{"formula": "Au2 Nb1", "sg": "I4/mmm, tetragonal", "xc": "rVV10+SOC", "lowest optical-branch frequency at the BZ center (negative for an imaginary mode) [cm⁻¹]": 76.01}
{"formula": "Co1 Sn2", "sg": "Fm-3m, cubic", "case": "biaxially strained by +0.5% in the (001) plane", "xc": "hybrid DFT (HSE06)", "lowest optical-branch frequency at the BZ center (negative for an imaginary mode) [cm⁻¹]": 145.7}
{"formula": "Nb3 P4 V1", "sg": "P3m1, trigonal", "case": "lattice fixed to that of Hf3VP4", "xc": "DFT (r2SCAN)", "lowest optical-branch frequency at the BZ center (negative for an imaginary mode) [cm⁻¹]": 57.35}
{"formula": "ordered WIn0.5Ga0.5O4", "sg": "Imm2, orthorhombic", "case": "under an applied pressure of 1.5 GPa", "xc": "MACE-MPA-0 (machine-learned potential)", "lowest optical-branch frequency at the BZ center (negative for an imaginary mode) [cm⁻¹]": 75.86}
{"formula": "Ca1 Mg7 O8", "sg": "P3m1, trigonal", "xc": "DFT (PBEsol)", "lowest optical-branch frequency at the BZ center (negative for an imaginary mode) [cm⁻¹]": 123.1, "mean clamped-ion dielectric constant": 3.142, "orientationally averaged refractive index in the long-wavelength limit": 1.772, "n_e − n_o": 0.024}
{"formula": "La1 Pb1 Pd1", "sg": "P6_3mc, hexagonal", "xc": "rev-vdW-DF2", "lowest optical-branch frequency at the BZ center (negative for an imaginary mode) [cm⁻¹]": -26.91}
{"formula": "Au2 Mo3 Ti3", "sg": "R32, rhombohedral", "xc": "DFT (PBEsol)", "lowest optical-branch frequency at the BZ center (negative for an imaginary mode) [cm⁻¹]": 79.20}
{"formula": "Al1 Lu1 O8 Ta2", "sg": "Cmmm, orthorhombic", "xc": "MACE-MPA-0 (machine-learned potential)", "lowest optical-branch frequency at the BZ center (negative for an imaginary mode) [cm⁻¹]": -32.97}
{"formula": "Nb2 Sc1 Zn1", "sg": "P4/mmm, tetragonal", "xc": "BEEF-vdW", "lowest optical-branch frequency at the BZ center (negative for an imaginary mode) [cm⁻¹]": 144.1}
{"formula": "O5 Sb1 V1", "sg": "C2/c, monoclinic", "xc": "DFT (PBEsol)", "lowest optical-branch frequency at the BZ center (negative for an imaginary mode) [cm⁻¹]": 22.95, "mean clamped-ion dielectric constant": 4.121, "orientationally averaged refractive index in the long-wavelength limit": 2.030}
{"formula": "Al1 Co2 Ge2", "sg": "P-3m1, trigonal", "case": "biaxially strained by +2% in the (0001) plane", "xc": "DFT (PBEsol)", "lowest optical-branch frequency at the BZ center (negative for an imaginary mode) [cm⁻¹]": 131.9}
{"formula": "B1 Ga1 Ti1", "sg": "P-6m2, hexagonal", "case": "biaxially strained by -0.5% in the (0001) plane", "xc": "hybrid DFT (HSE06)", "lowest optical-branch frequency at the BZ center (negative for an imaginary mode) [cm⁻¹]": -90.93}